Computed values

DFT (r2SCAN) predicts that trigonal ZrRh3Ga2 (space group P-3m1, No. 164) has a volume of the unit cell of 178.7 Å³ and a number of atoms in the cell of 12. rSCAN gives rock-salt YAs (space group Fm-3m) a volume of the unit cell (Z = 4) of 197.0 Å³ and a volume per atom of 24.63 Å³. DFT (r2SCAN) gives La3ZnN3 (space group P4/mmm) a volume of the unit cell of 127.1 Å³ and a number of formula units Z of 1. optB86b-vdW predicts that orthorhombic CsRbAgSeCl (space group Cmc21, No. 36) has a volume of the unit cell (20 atoms) of 678.0 Å³. DFT (r2SCAN) gives tetragonal Ag2GaBS4 (space group I-4, No. 82) a volume of the unit cell (16 atoms) of 300.4 Å³. DFT (LDA) predicts that tetragonal Y5Zn (space group P4/mmm, No. 123) has a volume of the unit cell of 159.6 Å³, a number of atoms in the cell of 6 and a volume per atom of 26.60 Å³. r2SCAN+rVV10 gives tungstenite (tungsten disulfide) (space group P63/mmc, No. 194) a volume of the unit cell (Z = 2) of 108.8 Å³ and a volume per atom of 18.14 Å³. DFT (r2SCAN) gives PtMn (space group P4/mmm) (remark: not the ground state) a volume of the unit cell (2 atoms) of 30.09 Å³. PET-OMat-S (machine-learned potential) predicts that Ta5VC4 (space group P-3m1) has a volume of the unit cell (Z = 1) of 130.3 Å³. DFT-PBEsol predicts that orthorhombic BaHfRhP2 (space group F222, No. 22) has a volume of the unit cell (20 atoms) of 425.0 Å³. DFT (r2SCAN) gives HfTa11Si24 (space group C2) a volume of the unit cell of 1045 Å³ and a number of formula units Z of 2. optB88-vdW predicts that SnGe3 (space group R3m) has a volume of the unit cell (hexagonal axes) of 332.2 Å³ and a number of atoms in the cell of 12. DFT (LDA) predicts that monoclinic Ag3Cr3Se2STe3 (space group Cm, No. 8) has a volume of the unit cell (Z = 2) of 502.3 Å³. DFT-PBEsol predicts that tetragonal Y6Cd2AlIn3 (space group I4mm, No. 107) has a volume of the unit cell of 598.0 Å³ and a number of atoms in the cell of 24. SevenNet-l3i5+D3(BJ) (machine-learned potential) predicts that α-quartz SiO2 (space group P3221) has a volume of the unit cell (9 atoms) of 113.5 Å³ and a volume per atom of 12.62 Å³. DFT-PBEsol predicts that rock salt germanium selenide (space group Fm-3m, No. 225) has a volume of the unit cell of 172.0 Å³, a number of atoms in the cell of 8 and a volume per atom of 21.50 Å³. r2SCAN+rVV10 gives Pt5Au (space group P4/mmm) a volume of the unit cell (Z = 1) of 92.70 Å³ and a volume per atom of 15.45 Å³. DFT (LDA) predicts that N2PCl (space group P3m1) has a volume of the unit cell of 129.3 Å³ and a number of atoms in the cell of 12. DFT (r2SCAN) predicts that ZrRhCu (space group Cmcm) has a volume of the unit cell of 193.2 Å³ and a number of atoms in the cell of 12. PET-OMAD-S (machine-learned potential) gives tetragonal Cd2SSe (space group P4/mmm, No. 123) a volume of the unit cell of 84.33 Å³ and a number of formula units Z of 1. DFT (r2SCAN) gives tetragonal ScTiCu4In2 (space group P4/mmm, No. 123) a volume of the unit cell of 123.6 Å³, a number of atoms in the cell of 8 and a volume per atom of 15.45 Å³. MACE-MPA-0 (machine-learned potential) gives hexagonal Sc6RuS2 (space group P-62m, No. 189) a volume of the unit cell (Z = 1) of 169.1 Å³. rVV10 predicts that monoclinic hafnium diselenide (space group C2/m, No. 12) has a volume of the unit cell (Z = 4) of 313.2 Å³. DFT-PBEsol predicts that rhombohedral Be2Zn2STe3 (space group R3m, No. 160) has a volume of the unit cell (hexagonal axes) of 544.9 Å³, a number of formula units Z of 3 and a volume per atom of 22.70 Å³. DFT (r2SCAN) gives cubic Ba2TbRuO6 (space group Fm-3m, No. 225) a volume of the unit cell of 587.6 Å³, a number of atoms in the cell of 40 and a volume per atom of 14.69 Å³. DFT-PBEsol gives rhombohedral Ta4MoC5 (space group R-3m, No. 166) a volume of the unit cell (hexagonal axes, 30 atoms) of 324.3 Å³. DFT-PBE predicts that potassium calcium fluoride fluoroperovskite (space group Pm-3m, No. 221) has a volume of the unit cell of 89.47 Å³ and a number of formula units Z of 1. MS-B86bl predicts that tetragonal Ti2IrSi2 (space group P4/mbm, No. 127) has a volume of the unit cell of 146.3 Å³ and a number of formula units Z of 2. DFT-PBEsol gives Cs2RhF6 (space group P-3m1) a volume of the unit cell (Z = 1) of 164.0 Å³. DFT (LDA) gives AgInS2 (space group P-4m2) a volume of the unit cell of 93.09 Å³ and a number of formula units Z of 1. PET-OMat-S (machine-learned potential) predicts that cubic Fe6PtPd (space group Fm-3m, No. 225) has a volume of the unit cell of 414.9 Å³, a number of formula units Z of 4 and a volume per atom of 12.96 Å³. DFT (r2SCAN) gives cubic Rh2FeGa (space group Fm-3m, No. 225) a volume of the unit cell (Z = 4) of 214.7 Å³ and a volume per atom of 13.42 Å³.